We ran SevenNet-l3i5 (machine-learned potential) on monoclinic MgPbHg2S4 [Cm] and found that its average volume per atom is 28.1 Å3/atom.
When tetragonal Cs2CrF5 [P4/mmm] is calculated with HISS, the bulk modulus B0 is 26 GPa.
We ran r2SCAN on trigonal Tl6Si2O7 [P-3] and found that its n(O 2p) per atom summed over filled states is 5.1 and its oxygen 2p band centre (filled states only, valence band top at zero) is -3.46 eV.
We ran r2SCAN on hexagonal Y3IrAu2In3 [P-62m] and found that its plasma frequency ωp is 3.57 eV, its vF,rms is 4.33 ×10⁵ m/s, its ρ0λ product is 18.0 ×10⁻¹⁶ Ω m², its smallest intraband plasma frequency is 2.70 eV, its plasma frequency along the direction where it is highest is 4.87 eV and its product of bulk resistivity and mean free path (ρ0λ) along the optimal axis is 9.50 ×10⁻¹⁶ Ω m².
When neutral antisite W on the Mg sublattice in tetragonal Mg2WRh3 [P4/mmm] (24-atom supercell) is calculated with r2SCAN, the mean radial shift ⟨Δr⟩ of the defect's first neighbours (negative if inward) is -0.039 Å and the greatest distance moved by any host atom is 0.085 Å.
We ran r2SCAN on Ag3Au [P63/mmc] and found that its average volume per atom is 17.4 Å3/atom.
When tetragonal NiCu4 [I4/m] ((001) in-plane biaxial strain of +2.4%, no out-of-plane cell relaxation) is calculated with PET-OMAD-S (machine-learned potential), the minimum optical phonon frequency ω_min at the Γ point (imaginary modes negative) is 149.5 cm⁻¹.
When hexagonal HfTa2 [P-62m] is calculated with HSE06, the calculated band gap is 0.00 eV.
When V4MoRu [P4/mmm] is calculated with r2SCAN, the elastic shear modulus is 90.7 GPa, the Young's modulus is 241 GPa, the Poisson ratio (ν) is 0.33, the calculated density is 8.19 g cm⁻³, the bulk modulus (K) is 237 GPa and the universal elastic anisotropy (AU) is 0.51.
We ran PET-OMat-S (machine-learned potential) on tetragonal BaMgZrSe4 [P4/nbm] ((001) plane strained biaxially by +2.4%) and found that its minimum optical phonon frequency ω_min at the Γ point (imaginary modes negative) is 35.79 cm⁻¹.
When 80.2SiO2·19.8Li2O glass is calculated with r²SCAN+rVV10 (remark: a learned potential made the glass; this method failed its lab check; its conductivities tend to be low), the AF thermal conductivity at room temperature is 1.01 W/m·K and the Dth at room temperature is 0.501 mm²/s.
When Sb on Sn's site in ZnIn2SnP4 [I-42m] is calculated with r²SCAN with HSE06 band edges, the E(0/+) - E_VBM is 1.16 eV and the E_CBM - E(0/+) is 0.30 eV.
We ran r2SCAN on monoclinic ThTa2O7(401) surface [C2/m] and found that its γ_surf is 0.96 J/m^2.
We ran r2SCAN on tetragonal KCu2InF8 [I422] and found that its energy above hull (E_hull) is 32 meV atom⁻¹, its cohesive energy per atom is 3.87 eV per atom and its calculated density is 4.63 g cm⁻³.
When orthorhombic TaVPt6 [Cmmm] ((001) plane strained biaxially by +2.4%) is calculated with HSE12s, the calculated band gap is 0.00 eV.
When the Cu(001)–RhSi(001) interface is calculated with r²SCAN+rVV10, the separation work is 2.89 J/m^2, the W_adh (upper limit 2 × metal surface energy) is 2.89 J/m^2, the Young contact angle θY is 64 ° and the interfacial spacing d is 1.76 Å.
When monoclinic HfTi3Al8 [Cm] is calculated with r2SCAN, the calculated density is 4.607 g cm⁻³, the average nearest-neighbor distance is 2.731 Å, the length of lattice vector a is 7.883 Å, the unit-cell parameter b is 8.068 Å, the unit-cell parameter c is 6.407 Å and the angle between the a and c axes of the conventional cell is 107.9 °.
We ran r²SCAN-L on monoclinic BeMgCd2Te3Se [Cm] and found that its heat of formation is -0.65 eV per atom.
When rhombohedral HgZn4Te5 [R3m] (+3% [1-100] uniaxial strain, lateral dimensions fixed) is calculated with Stillinger-Weber (force field), the strain-induced change in total energy is 6.785 meV atom⁻¹ and the uniaxial stress (+ tensile, − compressive) is 2.488 GPa.
When Al substituting for Ga (next to 3 Pd, 2 Pt and 6 Ti) in Ti2PtPdGa2 [P-6m2] (1 in 12) is calculated with HSE06, the D(E) averaged from about 0.4 eV below to about 0.4 eV above EF is 0.455 states/eV per atom.
We ran r2SCAN on monoclinic BaZn3Ge2 [C2/m] and found that its density of states at the Fermi energy is 0.20 per eV per atom.
We ran r²SCAN+rVV10 on Ba3TaAs3O [Pnma] (at 600 K) and found that its lattice thermal conductivity along the a axis is 1.3 W/m·K, its κ_lat (b axis) is 1.1 W/m·K and its lattice thermal conductivity along the c axis is 0.72 W/m·K.
When c-BN(110) covered by RuGa is calculated with r2SCAN, the interfacial energy γ is 3.57 J/m^2.
We ran r²SCAN + spin-orbit coupling on electrons as charge carriers in hexagonal LiBrO4·3H2O [P63mc] and found that its Seebeck coefficient (1e+18 cm⁻³ doping, 600 K) is -574 uV/K, its Seebeck coefficient (1e+19 cm⁻³ doping, 600 K) is -377 uV/K, its Seebeck coefficient (1e+20 cm⁻³ doping, 600 K) is -190 uV/K and its Seebeck coefficient (1e+21 cm⁻³ doping, 600 K) is -53 uV/K.